hybrid DFT (HSE06) gives monoclinic Na2YBiTe3Se (Pm) a unit-cell volume (Z = 1) of 246.9 Å³. r2SCAN+SOC gives trigonal LaAuZnSb2 (P3m1) a unit cell volume (5 atoms) of 139.0 Å³. DFT (r2SCAN) gives orthorhombic SrZn3Al2 (Pnma) a conventional cell volume (24 atoms) of 470.6 Å³. DFT-PBEsol predicts that orthorhombic nickel monosilicide (NiSi) (Pmmn) has a conventional cell volume (4 atoms) of 45.20 Å³ and a volume per atom of 11.30 Å³. PET-MAD-S 1.6 (machine-learned potential) gives Pd5Ag2As (I4/mmm) (remark: doubtful: it relaxed to a cell whose proportions differ from the given one's by over 8%) a conventional cell volume (16 atoms) of 247.9 Å³. PET-OMAD-S+D3(BJ) (machine-learned potential) gives monoclinic HfGe3O8 (C2/m) a volume of the conventional unit cell (24 atoms) of 240.2 Å³. SCAN gives cubic Au4InSb (F-43m) a conventional cell volume of 481.8 Å³, a number of atoms in the cell of 24 and a volume per atom of 20.08 Å³. AM05 gives rhombohedral Hg3ZnSeTe3 (R3m) a cell volume V (hexagonal axes) of 746.6 Å³, a number of formula units Z of 3 and a volume per atom of 31.11 Å³. r2SCAN+U predicts that monoclinic BaMo3(BO3)4 (C2) has a cell volume (40 atoms) of 459.6 Å³. DFT-PBEsol gives rock-salt titanium mononitride (Fm-3m) a unit cell volume (8 atoms) of 74.42 Å³ and a volume per atom of 9.302 Å³. DFT (r2SCAN) predicts that monoclinic Tl2Cd2Te3 (C2/m) has a cell volume V of 505.1 Å³, a number of formula units Z of 2 and a volume per atom of 36.08 Å³. DFT-PBEsol gives TaCu (Pmmn) a unit cell volume of 59.10 Å³ and a number of atoms in the cell of 4.